Simulation summary

DFT (r2SCAN) predicts that ScZr2S (space group P42/n) has a heat of formation of -0.94 eV per atom.
r2SCAN+rVV10 gives a film of cubic InP(110) on tetragonal Cu2CdGeTe4(001) a separation work of 0.55 J/m^2, a shortest nearest-neighbor distance across the interface of 2.21 Å and a dipole-induced potential shift at the interface of -0.05 eV.
hybrid DFT (HSE06) gives AgCdMnCl6 (space group P-31c) a maximum absolute site-projected moment within Mn spheres of 4.18 Bohr magnetons and a maximum absolute site-projected moment within Ag spheres of 0.17 Bohr magnetons.
DFT (r2SCAN) gives Sc3Hf3NbN8 (space group R-3m) a shear modulus of 165 GPa, a Young's modulus (Y) of 397 GPa, a Poisson coefficient of 0.20, a density ρ of 8.08 g/cm³, a bulk modulus under hydrostatic loading of 221 GPa and an A_U of 0.03.
r2SCAN+rVV10 gives a film of cubic NiAl(110) on orthorhombic Sr2Sn(001) (remark: this method failed a lab check: work of separation) a separation work of 1.38 J/m^2.
r2SCAN+U gives Ba2Fe2O5 (space group Imma) (at T = 300 K) a phonon frequency below which 50% of the heat is carried for a grain size of 100 nm of 79 cm^-1 and a phonon frequency below which 90% of the heat is carried for a grain size of 100 nm of 375 cm^-1.
DFT (r2SCAN) predicts that Ba2Co2Ge2C (space group P-1) has a C11 of 127 GPa, a C12 of 39.8 GPa, a C13 of 34.1 GPa, a C22 of 134 GPa, a C23 of 27.8 GPa and a C33 of 63.4 GPa.
HSE12+SOC gives Cd3Zn2Se2Te3 (space group Imm2) (under biaxial strain of +2% in the (010) plane) a calculated lowest direct bandgap of 1.366 eV, a strain energy per atom of 6.062 meV per atom and a mean in-plane normal stress in the tension-positive convention of 1.610 GPa.
DD-RSH-CAM predicts that As on Se's site in CdAl4As4Se (space group R3m) (remark: further charges may be stable) has an E(0/-) - E_VBM of 0.75 eV and an E_CBM - E(0/-) of 1.67 eV.
r2SCAN+rVV10 gives Rb2AuTaSe4 (space group Fddd) a cell volume per atom of 31.2 Å3/atom.
DFT (r2SCAN) gives Sc2InSe (space group R3m) a shortest Sc–Se bond length of 2.65 Å and a shortest Sc–In bond length of 3.10 Å.
hybrid DFT (HSE06) gives Y3Ag4InS8 (space group C2/m) a calculated lowest direct bandgap of 2.034 eV.
r2SCAN+U predicts that Hg2NiTeO6 (space group R-3) has an energy above hull (E_hull) of 39 meV per atom, a density ρ of 9.54 g/cm³ and a ΔH_f (incl. SOC) of -0.900 eV per atom.
DFT (r2SCAN) predicts that Pb2ScNbO6 (space group P4/mmm) has a density ρ of 8.008 g/cm³, an average nearest-neighbor distance of 2.143 Å, an a-axis length of 4.058 Å, a lattice constant c of 8.165 Å and a ⟨d⟩ from the Sc site to its 6 NNs of 2.062 Å.
DFT (r2SCAN) predicts that CdAs2 (space group I4122) (-1.6% uniaxial strain along [110]) has a lowest zone-centre optic mode frequency (negative when imaginary) of 51.01 cm^-1, a lattice thermal conductivity (κ_xx + κ_yy + κ_zz)/3 at 300 K of 3.649 W/m·K, a lattice thermal conductivity perpendicular to the c axis at 300 K of 2.807 W/m·K, a c-axis component of the lattice thermal conductivity tensor at 300 K of 5.333 W/m·K and an average lattice thermal conductivity of the isotopically pure crystal at 300 K of 3.675 W/m·K.
r2SCAN+rVV10 gives a film of orthorhombic SrV2O6(100) on rhombohedral GeSb2Te4(0001) a separation work of 0.20 J/m^2, a shortest nearest-neighbor distance across the interface of 2.90 Å and a dipole-induced potential shift at the interface of 1.73 eV.
DFT (r2SCAN) gives TiNi2Al3 (space group P4/mmm) a 3d-projected local density of states at the Fermi level per eV per titanium atom of 0.98, a 3d-projected local density of states at the Fermi level per eV per nickel atom of 0.46 and a 3p-projected local density of states at the Fermi level per eV per aluminum atom of 0.22.
DFT (r2SCAN) predicts that Rb2MnSc2S6 (space group C2/m) has a V_zz at the Rb nucleus of -8.25 ×10²¹ V/m², a Rb quadrupolar asymmetry parameter η_Q of 0.17, a Rb quadrupolar coupling constant C_Q (absolute value) of 26.6 MHz, a highest nuclear quadrupole resonance frequency of rubidium of 13.4 MHz, a V_zz at the Mn nucleus of -0.51 ×10²¹ V/m² and a Mn quadrupolar asymmetry parameter η_Q of 0.77.
DFT (r2SCAN) predicts that B2 MnNi (space group Pm-3m) (at 600 K) (remark: metallic, and in good metals electrons carry most of the heat; by PBEsol, their part is 230 W/(m K) at 300 K; the lattice part leaves out scattering by electrons, so may be too high) has a phonon thermal conductivity of 18 W/m·K, a monoisotopic lattice thermal conductivity of 19 W/m·K, a κ_L at 100 nm grain size of 15 W/m·K, a lattice heat diffusivity of 5.4 mm²/s, a volumetric heat capacity at constant volume of 3.25 MJ/(m³ K) and a C_v-weighted anharmonic phonon linewidth as % of frequency of 0.83.
DFT (r2SCAN) gives InTa3N6 (space group C2/m) a heat of formation of -0.98 eV per atom.
DFT (r2SCAN) predicts that La4InGa3 (space group R-3m) has a V_zz at the In nucleus of -0.74 ×10²¹ V/m², an In quadrupolar asymmetry parameter η_Q of 0.00, an In quadrupolar coupling constant C_Q (absolute value) of 13.8 MHz and a highest nuclear quadrupole resonance frequency of indium of 2.29 MHz.
r2SCAN-L predicts that NbCo2 (space group P63/mmc) (under biaxial strain of +1.6% in the (0001) plane) has a magnetic moment of 0.51 Bohr magnetons per atom.
r2SCAN+rVV10 predicts that the (110) surface of Na6ZnBr8 (space group Fm-3m) has a γ_surf of 0.30 J/m^2.
Experiment gives SiC (phase not stated) a cohesive energy of 1230 kJ/mol (298 K, enthalpy of atomization at 25 C). Experiment gives SiC (trigonal) a density of 3217 kg/m³ (293 K). DFT (r2SCAN) gives SiC (space group P21) a density ρ of 3.19 g/cm³, a ΔE vs. competing phases of 39 meV per atom and a cohesion energy of 6.40 eV per atom.